Simulation summary

Na4Y3VO8 (C2/m) was studied in r²SCAN+U shifted to the HSE06 gap, where its n at 589 nm along the indicatrix axis 46° from the crystallographic c axis equals 1.77, its 589 nm refractive index along an indicatrix axis inclined at 11° to a equals 1.86 and its n (E ∥ b, λ = 589 nm) equals 1.89.

Within r²SCAN shifted to the HSE06 gap with spin–orbit coupling, Br5I2Pb2Rb3 (I4/mmm) is found to have a n_o(589 nm) of 2.25 and a n (E ∥ c, λ = 589 nm) of 2.30.

Within r²SCAN+rVV10 shifted to the HSE06 gap, BiMg3Sb (P-1) is found to have a refractive index n_a at 589 nm of 3.64, a n at 589 nm along the indicatrix axis 36° from the crystallographic c axis of 3.72 and a principal refractive index at 589 nm (31° from b) of 3.88.

Within r²SCAN shifted to the HSE06 gap, ClO8PaS2 (P-3m1) is found to have a n_o(589 nm) of 1.99 and a n (E ∥ c, λ = 589 nm) of 2.12.

CaCrLaO6V (Pc) was studied in r²SCAN+U shifted to the HSE06 gap, where its refractive index at 589 nm nearly normal to the ab plane equals 2.32, its n (E ∥ b, λ = 589 nm) equals 2.36 and its 589 nm refractive index along an indicatrix axis inclined at 6° to a equals 2.41.

Nb2O15P4 (P2_1) was studied in r²SCAN shifted to the HSE06 gap, where its index of refraction at 589 nm approximately perpendicular to the bc-plane equals 1.68, its n at 589 nm along the indicatrix axis 7° from the crystallographic c axis equals 1.73 and its n (E ∥ b, λ = 589 nm) equals 1.74.

Sr4N2Te (Cmcm) was studied in r²SCAN+rVV10 shifted to the HSE06 gap, where its refractive index n_a at 589 nm equals 2.59, its n (E ∥ b, λ = 589 nm) equals 2.86 and its n (E ∥ c, λ = 589 nm) equals 3.05.

Cs(HF)(H2PO4) (Pbca) was studied in r²SCAN shifted to the HSE06 gap, where its refractive index n_a at 589 nm equals 1.50, its n (E ∥ b, λ = 589 nm) equals 1.50 and its n (E ∥ c, λ = 589 nm) equals 1.49.